First-principles data

We ran r²SCAN+rVV10 on R-Nb2O5 (C2/m, #12) and found that its density is 4.53 g/cm³ and its cohesive energy is 6.87 eV/atom. In experiments on Nb2O5 (phase not stated), the density is 4.548 g/cm³ (293 K) and the cohesive energy is 6.85 eV per atom (atomization enthalpy at 298 K, from measured heats, thermochemical cycle).

When melt-quenched amorphous Ge16As9P7Se68 (at.%) is calculated with r²SCAN+rVV10 (remark: a learned potential made the glass), the density is 4.12 g/cm³.

We ran PBEsol on ZrNi4In (F-43m) and found that its density is 9.19 g/cm³, its energy above competing phases is -18 meV/atom and its states at Fermi level is 0.92 per eV per atom.

We ran r²SCAN+rVV10 on CsGeSe2 (C2/m, #12) and found that its density is 4.29 g/cm³, its energy above competing phases is 45 meV/atom and its cohesive energy is 3.40 eV/atom.

We ran optB88-vdW on Na4Bi2O (P2/m, #10) and found that its density is 5.40 g/cm³, its energy above competing phases is 35 meV/atom and its states at Fermi level is 0.24 per eV per atom.

We ran r²SCAN+rVV10 on melt-quenched amorphous SiO2–SrO–Al2O3–ZrO2 (31.6 mol% SiO2, 29.4 mol% SrO, 13 mol% Al2O3, 26 mol% ZrO2) (remark: a learned potential made the glass) and found that its density is 3.79 g/cm³.

We ran r2SCAN on Ni4Zn (I4/m, #87) and found that its density is 9.13 g/cm³, its energy above competing phases is 19 meV/atom, its cohesive energy is 4.10 eV/atom and its states at Fermi level is 0.80 per eV per atom.

We ran r2SCAN on Cu2MgSiSe2Te2 (C2, #5) and found that its density is 4.972 g/cm³, its mean distance to the nearest neighbour is 2.436 Å, its lattice constant a is 12.67 Å, its lattice constant b is 5.919 Å, its lattice constant c is 5.902 Å and its β of the conventional cell is 116.6 °.

When Ba4CaCuSi8B4O28 (Fmm2) is calculated with r2SCAN, the density is 3.75 g/cm³, the energy above competing phases is 8 meV/atom and the cohesive energy is 6.37 eV/atom.

We ran r2SCAN on CsSc3Th2Se6 (P-3m1, #164) and found that its density is 6.68 g/cm³, its energy above competing phases is 34 meV/atom, its cohesive energy is 5.09 eV/atom and its states at Fermi level is 0.47 per eV per atom.

We ran r²SCAN+rVV10 on La4CuP4O (Cm, #8) and found that its density is 5.41 g/cm³, its cohesive energy is 5.64 eV/atom and its states at Fermi level is 0.043 per eV per atom.

We ran r²SCAN+rVV10 on amorphous Si16Te84 (remark: a learned potential made the glass) and found that its density is 5.12 g/cm³.

When SnCdSeTe (P4mm, #99) is calculated with PBEsol, the density is 6.744 g/cm³, the mean distance to the nearest neighbour is 2.851 Å, the lattice constant a is 4.163 Å, the lattice constant c is 6.219 Å and the mean distance from the Cd site to its first shell of neighbours is 2.742 Å.

We ran r2SCAN on Heusler TiMnCo2 (Fm-3m) and found that its density is 7.33 g/cm³, its energy above competing phases is -27 meV/atom, its cohesive energy is 4.72 eV/atom and its states at Fermi level is 0.36 per eV per atom.

When Ba3SrGa2Sb2O12 (P63mc, #186) is calculated with r2SCAN, the density is 6.75 g/cm³, the energy above competing phases is 14 meV/atom and the cohesive energy is 5.07 eV/atom.

When Hf6Rh7Ga16 (Fm-3m, #225) is calculated with r2SCAN, the density is 10.5 g/cm³.